Within r2SCAN, tetragonal GaTi$_8$N$_4$ (I4/m, #87) is found to have a ρ$_{calc}$ of 5.20 g/cm^3, a decomposition energy ΔE$_d$ (compound minus competing phases) of 49 meV per atom, an E$_{coh}$ of 5.96 eV atom⁻¹ and a density of states at the Fermi energy of 0.51 per eV per atom. Within r2SCAN+rVV10, CaZn2As2 (P-3m1) is found to have a magnetic moment of 0.00 μ_B/atom. hexagonal Mg$_4$NiPtIn$_2$ (P$\bar{6}$m2, #187) was studied in r2SCAN, where its ΔE$_f$ equals -0.39 eV atom⁻¹. Measurements on Cu2HgSnTe4 (I-42m) find a density of 6.66 g/cm³ (tetragonal, directly measured density). stannite Cu₂HgSnTe₄ was studied in r2SCAN, where its ρ$_{calc}$ equals 6.56 g/cm^3, its decomposition energy ΔE$_d$ (compound minus competing phases) equals 0 meV per atom, its E$_{coh}$ equals 2.76 eV atom⁻¹ and its density of states at the Fermi energy equals 0.03 per eV per atom. triclinic Y$_3$BiO$_6$ (P1, #1) was studied in r2SCAN+rVV10, where its ΔE$_f$ equals -3.25 eV atom⁻¹. orthorhombic In$_3$B$_3$N$_4$P$_2$ (Amm2, #38) (at 10 GPa) was studied in rev-vdW-DF2, where its V/N equals 13.0 Å³ per atom. orthorhombic Ca$_3$CuGe$_2$ (Pnma, #62) was studied in r2SCAN, where its ΔE$_f$ equals -0.58 eV atom⁻¹. Within HSE06 + SOC, holes in orthorhombic BaSbO$_2$Cl (Cmcm, #63) is found to have a maximum PF/τ at room temperature of 9.8 ×10¹⁰ W/(m K² s), a maximum PF/τ at 600 K of 18 ×10¹⁰ W/(m K² s) and a maximum PF/τ at 900 K of 24 ×10¹⁰ W/(m K² s). triclinic Sr$_2$Cu(HSeO$_3$)$_2$(SeO$_3$)$_2$ (P$\bar{1}$, #2) was studied in HSE06, where its size of the largest magnetic moment inside any copper atomic sphere equals 0.74 Bohr magnetons. Within r2SCAN, monoclinic BaTe$_4$O$_9$ (C2/c, #15) is found to have a conduction-band effective mass at 5° from the normal to the (001) plane of 1.7 m_0, an electron effective mass m$_e$* along the b direction of 1.9 m_0 and an electron effective mass at 5° from the a axis of 2.6 m_0. Within DD-RSH-CAM with spin-orbit coupling, tetragonal Sr$_2$ZnSi$_2$O$_7$ (distrontium zinc disilicate) (P$\bar{4}$2$_1$m, #113) is found to have a computed band-gap energy of 8.18 eV. orthorhombic Al₄IrNiSc₂ (Amm2, No. 38) was studied in r2SCAN, where its reflectance at 450 nm equals 48 %, its reflectance at 550 nm equals 51 %, its reflectance at 633 nm equals 54 % and its reflectance at 650 nm equals 55 %. Within r2SCAN, hexagonal Co$_{13}$Pt$_3$ (P$\bar{6}$m2, #187) is found to have a V/N of 11.7 Å³ per atom. Within strained cells' levels (r2SCAN, without spin-orbit coupling), orthorhombic GaAlN$_2$ (Pna2$_1$, #33) (temperature: 600, bands: hse06, carriers: holes, doping: 19) is found to have a hole deformation potential of 3.1 eV. monoclinic MnGeO$_2$Br (P2$_1$/m, #11) was studied in r2SCAN+U+rVV10, where its effective mass of electrons equals 3.30 m_0. Within r2SCAN, tetragonal Ta$_2$Nb$_2$Mn (I4/mmm, #139) is found to have a reflectance at 450 nm of 57 %, a reflectance at 550 nm of 59 %, a reflectance at 633 nm of 61 % and a reflectance at 650 nm of 62 %. Within r2SCAN+rVV10, Fm-3m Ir(110) on F-43m GaAs(110) (remark: this method failed a lab check: work of separation) is found to have a work of interfacial separation of 3.40 J/m². monoclinic Sr$_2$Pd$_2$Al$_3$ (C2/m, #12) was studied in r2SCAN, where its hyperbolic spectral bandwidth Δ(ħω) equals 0.00 eV and its mean imaginary dielectric constant ε₂ due to interband transitions at wavelengths of 800 to 2500 nm equals 29. Within r2SCAN+U, ZnNiSi2O6 (Pbca) is found to have a K$_0$ of 85 GPa. Within r2SCAN+rVV10, monoclinic Ti$_2$IrTe$_6$ (C2/m, #12) is found to have a geometric thickness of one layer (without vdW radii) of 3.58 angstrom, a layer-to-layer distance in the crystal of 6.90 angstrom and a shortest interlayer contact distance d$_{min}$ of 3.97 angstrom. Within r2SCAN + SOC, orthorhombic SrCaZnP$_2$ (Cmc2$_1$, #36) (remark: The undoped crystal's own electrons and holes change the coefficient by 10 μV/K or more up to 10¹⁸ per cm³ at 600 K and up to 10¹⁹ at 900 K, and the second set's often at heavier doping and lower temperature too. Those values hang on the gap, and on giving electrons and holes the same relaxation time. r2SCAN usually makes a gap too narrow. HSE06 gives these bands a gap of 0.99 eV) is found to have a S$_a$ (undoped, 300 K) of 426 uV/K, a S$_a$ (undoped, 600 K) of 217 uV/K, a S$_a$ (undoped, 900 K) of 147 uV/K, a S$_b$ (undoped, 300 K) of 757 uV/K, a S$_b$ (undoped, 600 K) of 403 uV/K and a S$_b$ (undoped, 900 K) of 268 uV/K. Within r2SCAN, ZrTe (P-6m2) (at 600 K) is found to have a third-order force as a percentage of the second-order force for classical thermal displacements of 20, a % of heat-carrying phonon scattering from 4ph processes of 10 and a percentage of κ$_{lat}$ carried by phonon coherences of 0.00. Within r2SCAN, Sr3LaGe4O12 (Im-3m) is found to have a minimum plasma energy over polarizations of 3.41 eV, an E$_p$,mid/E$_p$,max of the three principal plasma energies of 1, an integrated solar absorptance A$_{sol}$ of an optically flat surface of 61 %, a daylight transmittance at a film thickness of 10 nm of 98 %, a −ε′/ε″ (633 nm) of 0.00 and a reflectance at 633 nm of 0.00 %. tetragonal Cu$_4$GeP$_8$ (I4$_1$/a, #88) was studied in r2SCAN, where its ΔE$_f$ equals -0.15 eV atom⁻¹.